Compound  Symmetry  Theory  Remark  Result
platinum (Pt)  Fm3̄m  r2SCAN meta-GGA  -  volume of the unit cell (4 atoms) 61.33 Å³
Cu₂BaSiS₄  I4̄2m  PBEsol+D3(BJ)  -  cell volume (16 atoms) 310.8 Å³
thallium bismuth telluride (TlBiTe₂)  R3̄m  revPBE+D3  -  cell volume V (hexagonal axes, 12 atoms) 405.1 Å³
Zr₂N₂O  C2/m  DFT (PBEsol)  -  unit-cell volume (Z = 6) 358.2 Å³; volume per atom 11.94 Å³
CuKRbAs  Ama2  PET-OMat-S (machine-learned potential)  -  unit cell volume (16 atoms) 486.0 Å³
Pt2Pd2GeSi3  Pm  DFT (PBEsol)  -  volume of the unit cell (8 atoms) 120.9 Å³
SrB₂HfO₆  R3̄c  DFT (PBEsol)  -  unit cell volume (hexagonal axes, Z = 6) 724.1 Å³
GaCd₂AgSe₄  Cm  PET-OMAD-S (machine-learned potential)  -  cell volume (Z = 2) 420.5 Å³
Mo₃W₂  I4/mmm  r2SCAN+D3(BJ)+SOC  -  unit cell volume 155.6 Å³; number of formula units Z 2; volume per atom 15.56 Å³
Mg2LaS3  P-3m1  r2SCAN+SOC  -  conventional cell volume (6 atoms) 121.5 Å³
Cu₂Fe  P2₁/m  EAM (force field)  not the ground state  volume of the unit cell 71.57 Å³; number of formula units Z 2
Cu₂YGe₂  I4/mmm  DFT (PBEsol)  -  unit cell volume 163.2 Å³; number of atoms in the cell 10
SnCuSc₂  P4/mmm  r2SCAN meta-GGA  -  unit cell volume (Z = 1) 78.96 Å³
In₅CoGd  P4/mmm  r2SCAN meta-GGA  -  volume of the conventional unit cell 155.3 Å³; number of formula units Z 1
Nb4B2SnGe  P-6m2  PET-OMat-S (machine-learned potential)  -  conventional cell volume (8 atoms) 127.1 Å³
InSn2I5  I4/mcm  r2SCAN+rVV10  -  unit cell volume (32 atoms) 1170 Å³; volume per atom 36.56 Å³
C₈H₁₈N₄O₃  C2/c  r2SCAN+rVV10  -  volume of the unit cell 970.2 Å³; number of atoms in the cell 132
Zr2WMoN4  Cm  rev-vdW-DF2  -  cell volume V 179.3 Å³; number of formula units Z 2; volume per atom 11.20 Å³
Pt₂RhIrO₈  Immm  MACE-MPA-0 (machine-learned potential)  -  unit-cell volume 267.9 Å³; number of formula units Z 2
lithium gallium oxide (LiGaO₂)  R3m  PW91  -  unit cell volume (hexagonal axes, 12 atoms) 136.9 Å³; volume per atom 11.41 Å³
Ca₃SiO  Imma  DFT (PBEsol)  -  cell volume V (Z = 4) 404.6 Å³
HfGe₁₁S₂₄  P2  r2SCAN+rVV10  -  unit cell volume (Z = 1) 855.0 Å³
B₂C₁₇N₅  Cm  r2SCAN+rVV10  -  volume of the conventional unit cell (Z = 2) 417.6 Å³; volume per atom 8.700 Å³
Pd₆MnSc  P4/mmm  r2SCAN meta-GGA  -  unit-cell volume 122.3 Å³; number of atoms in the cell 8